Simulation summary

Q: What does DFT (PBE) give for PrRh2B2 [Fddd]?
A: The unit cell volume (Z = 8) is 601.6 Å³.

Q: What does HISS give for YCo2SiSb [I4mm] (remark: doubtful)?
A: The unit cell volume (Z = 2) is 181.7 Å³.

Task: estimate the optB88-vdW result for In2SrAs2 [No. 194].
Answer: unit cell volume 289.8 Å³ and number of formula units Z 2

Q: What does DFT (LDA) give for HgPt3 [No. 221]?
A: The unit cell volume is 62.76 Å³, the number of atoms in the cell is 4 and the volume per atom is 15.69 Å³.

Task: estimate the DFT (r2SCAN) result for Cd4Pt3Na [No. 123].
Answer: unit cell volume (8 atoms) 142.1 Å³

Task: estimate the r²SCAN0 result for B2 RhGa [Pm-3m].
Answer: unit cell volume 26.42 Å³, number of formula units Z 1 and volume per atom 13.21 Å³

Q: What does DFT (r2SCAN) give for Al8Ni2PtIrW4 [No. 42]?
A: The unit cell volume is 910.6 Å³, the number of formula units Z is 4 and the volume per atom is 14.23 Å³.

Q: What does PET-MAD-S 1.6 (machine-learned potential) give for Ga2NP [No. 8]?
A: The unit cell volume is 369.3 Å³ and the number of atoms in the cell is 24.

Q: What does DFT (PBEsol) give for Nb4ZrHfC2N4 [No. 12]?
A: The unit cell volume is 265.7 Å³ and the number of formula units Z is 2.

Task: estimate the DFT (r2SCAN) result for Tb3Ni4P4 [Immm].
Answer: unit cell volume (22 atoms) 340.6 Å³ and volume per atom 15.48 Å³

Task: estimate the DFT (r2SCAN) result for CoV2Hf [No. 99].
Answer: unit cell volume 234.1 Å³ and number of formula units Z 4

Task: estimate the MACE-MPA-0 (machine-learned potential) result for Mo3Co2Cu3 [R32].
Answer: unit cell volume (hexagonal axes) 319.5 Å³ and number of atoms in the cell 24